Calculated properties

When Cu11Ga [Cmmm] is calculated with DFT-r2SCAN, the volume-normalised absorption cross-section of a small spherical particle in water over 400–700 nm is 28 μm²/μm³ and the volume-normalised absorption cross-section of a small spherical particle in water over 700–1350 nm is 0.91 μm²/μm³.

We ran DFT-r2SCAN on AuCu₄Pd [F-43m, cubic] and found that its EFG tensor eigenvalue Vzz for Pd is 0.00 ×10²¹ V/m², its EFG tensor eigenvalue Vzz for Cu is -0.50 ×10²¹ V/m², its electric field gradient asymmetry η at the copper nucleus is 0.00, its modulus of the copper nuclear quadrupole coupling e²Qq/h is 2.68 MHz, its highest Cu NQR frequency is 1.34 MHz and its EFG tensor eigenvalue Vzz for Au is 0.00 ×10²¹ V/m².